Calculated properties

## monoclinic gold zinc indium selenide AuZnInSe3 (#9), P1 order with 71% unlike pairs
PBEsol results
total-energy difference E − E(ordered Cm): -0.262 meV/atom

## monoclinic PtPdSe3S (#12), P-1 order with 46% unlike pairs
LDA results
remark: doubtful: it includes the strain energy of another functional's geometry
total-energy difference E − E(ordered Cm): -58.59 meV/atom